| Crystal | Symmetry | Method | Result |
|---|---|---|---|
| RhRuP2O8 | C2/m | DFT (r2SCAN) | unit cell volume 258.7 Å³; number of formula units Z 2 |
| ordered Ta0.5Nb0.5HfSi2 | Pmmm | DFT (PBE) | unit cell volume 133.3 Å³; number of atoms in the cell 8 |
| Zn2HgSSe2 | I-4m2 | PET-OMAD-S (machine-learned potential) | unit cell volume 278.1 Å³; number of formula units Z 2; volume per atom 23.18 Å³ |
| RuY2LuGdBr5 | P1 | r²SCAN+U | unit cell volume 1183 Å³; number of formula units Z 4 |
| InGaAl2O6 | R3 | SevenNet-l3i5+D3(BJ) (machine-learned potential) | unit cell volume (hexagonal axes) 297.5 Å³; number of formula units Z 3 |
| ZrOF2 | Pnna | DFT (r2SCAN) | unit cell volume 286.9 Å³; number of formula units Z 4; volume per atom 17.93 Å³ |
| CsCoS2 | Immm | DFT (r2SCAN) | unit cell volume 470.5 Å³; number of formula units Z 4; volume per atom 29.41 Å³ |
| In2S2Se | C2 | PET-OMat-S (machine-learned potential) | unit cell volume 483.5 Å³; number of atoms in the cell 20; volume per atom 24.17 Å³ |
| Ru5Sc2B4 | Pbam | DFT (r2SCAN) | unit cell volume (Z = 2) 253.7 Å³ |
| W3NbSi8 | Pmmm | MS-PBEl | unit cell volume (Z = 1) 164.5 Å³ |
| Ga3AlN4 | P3m1 | MACE-MPA-0 (machine-learned potential) | unit cell volume 91.54 Å³; number of atoms in the cell 8 |
| YAl2 | I4/mmm | optB88-vdW | unit cell volume (Z = 2) 128.0 Å³ |